DFT results

[DFT-r2SCAN] K3OsNb2O9 (Cmcm): magnetisation with non-collinear order allowed = 0.00 T, m_net per magnetic atom (spins free to rotate) = 0.00 μ_B
[DFT-r2SCAN] Mn₂NiGe (I-4m2): magnetisation with non-collinear order allowed = 0.00 T, ΔE = E(FM) − E(lowest order, noncollinear included) = 203 meV per magnetic atom